Calculated properties

Crystal; Symmetry; Case; Method; Result
trigonal VO2H2; P-3m1; -; r2SCAN+U; computed bandgap energy 1.68 eV
monoclinic intermetallic PtIn5; P2_1/m; -; DFT-r2SCAN; Fermi-level DOS including spin-orbit effects 0.38 per eV per atom
tetragonal intermetallic FePt4; I4/m; (100) face, 9.2 Å film; DFT-r2SCAN; electron work function 5.12 eV
trigonal AgCdScBr6 (silver cadmium scandium bromide); P-31c; -; r2SCAN+rVV10; "energy above the hull (EAH) 29 meV per atom; cohesive energy of the solid 3.24 eV per atom; volumetric mass density 4.90 g/cc"